Compound  Symmetry  System  Method  Remark  Result
orthorhombic Ti₂Rh  Cmcm  -  r2SCAN meta-GGA  -  d ln μ/d ln V of the magnetic moment μ 6.14; bulk modulus B 167 GPa
tetragonal Tl₂TeBr₆  P4/mnc  -  r²SCAN+rVV10 shifted to the HSE06 gap  -  ordinary refractive index at 589 nm 2.68; index of refraction for c-polarized light (589 nm) 2.69
I-Cu₂WS₄  I4̄2m  Co replacing Cu, defect formation energy minimized over growth conditions  r²SCAN+rVV10 with HSE06 band edges  further charges may be stable  E_form at the VBM (q = +1) 0.39 eV; E_form at the VBM (q = 0) 0.81 eV; E_form at the VBM (q = -1) 2.82 eV; E_form at the VBM (q = -2) 5.84 eV
trigonal Ga₃Se₂S  P3m1  P replacing Se (site 4 of 4), on 1 of 12 sublattice sites  PET-OMat-S (machine-learned potential)  doubtful: it includes the strain energy of another functional's geometry  energy of substitution 1.47 eV
orthorhombic Sr₂Pt₈As  Amm2  -  r2SCAN meta-GGA  -  unscreened Drude plasma frequency ħω_p 3.53 eV; minimum unscreened plasma energy over polarizations 2.74 eV; energy of the lowest plasmon mode 12.52 eV; plasmonic figure of merit −ε′/ε″ at 633 nm 0.34; fraction of incident sunlight absorbed by an opaque specimen 37 %; luminous transmittance of a 10 nm thick film 24 %
orthorhombic La₂Zn₃Ge₆  Cmcm  -  r2SCAN meta-GGA  -  elastic tensor component C44 59.1 GPa; elastic tensor component C55 42.8 GPa; elastic tensor component C66 57.1 GPa
Y2Fe3Ga9  Cmcm  -  r2SCAN meta-GGA  -  minimum iron–gallium bond distance d_min 2.50 Å; minimum yttrium–gallium bond distance d_min 2.98 Å
RbLiZnTe2  I-4m2  -  r²SCAN+rVV10  -  volume per atom 29.1 Å³/atom
Rb2U3PuO12  R-3m  -  r²SCAN+U  -  magnitude of the spin contribution to the plutonium magnetic moment in the presence of SOC 3.35 μB; net spin magnetisation including spin-orbit coupling 3.82 μB per formula unit
CaTa2O(P4O13)(P2O7)  C2/m  Li on Ca's site, in the growth that favours it most  r²SCAN with HSE06 band edges  further charges may be stable  defect formation energy at mid-gap 1.23 eV
monoclinic Na₄SnO₃  Cc  holes in the valence band  HSE06+SOC  -  thermopower S with 1e+18 carriers/cm³ at 600 K 697 μV/K; thermopower S with 1e+19 carriers/cm³ at 600 K 499 μV/K; thermopower S with 1e+20 carriers/cm³ at 600 K 303 μV/K; thermopower S with 1e+21 carriers/cm³ at 600 K 122 μV/K
monoclinic La₂Ru₃B₅  C2  -  r2SCAN meta-GGA  -  average interband contribution to Im(ε) in the 800–2500 nm range 24
tetragonal ordered YIn₀.₂₅Al₀.₇₅  P4/mmm  -  r2SCAN meta-GGA  -  real part of the dielectric constant at a wavelength of 633 nm -2.5; absorptive part ε_2 of the complex permittivity for 633 nm light 30
V2AlC MAX phase  P63/mmc  dilute Pt solute  r2SCAN meta-GGA  it replaces Al  solution enthalpy at the solid solubility limit 0.69 eV; change in volume on solute incorporation 1.1 Å³ per solute atom
1:2 ordered perovskite Ba₃MgNb₂O₉  -  Co replacing Mg  r²SCAN with HSE06 band edges  further charges may be stable  charge-state transition level (0/−) referenced to the VBM 3.44 eV
Zn0.875Cd0.125Se0.3125Te0.6875/In0.4375Al0.4375Ga0.125As0.375P0.125Sb0.5 on ZnTe(110)  -  -  HSE06+SOC  -  valence band step from In₀.₄₃₇₅Al₀.₄₃₇₅Ga₀.₁₂₅As₀.₃₇₅P₀.₁₂₅Sb₀.₅ to Zn₀.₈₇₅Cd₀.₁₂₅Se₀.₃₁₂₅Te₀.₆₈₇₅ -0.412 eV; calculated E_g(Zn₀.₈₇₅Cd₀.₁₂₅Se₀.₃₁₂₅Te₀.₆₈₇₅) 1.566 eV; calculated E_g(In₀.₄₃₇₅Al₀.₄₃₇₅Ga₀.₁₂₅As₀.₃₇₅P₀.₁₂₅Sb₀.₅) 0.987 eV